Calculated properties

Sc2MgZnGa2 (P-6m2) by r²SCAN → absolute value of the nuclear quadrupole coupling constant of magnesium 10.2 MHz, highest Mg NQR frequency 3.06 MHz, principal EFG component Vzz at the Zn site 4.90 ×10²¹ V/m², EFG asymmetry parameter η at the Zn site 0.00, absolute value of the nuclear quadrupole coupling constant of zinc 14.5 MHz, highest Zn NQR frequency 4.34 MHz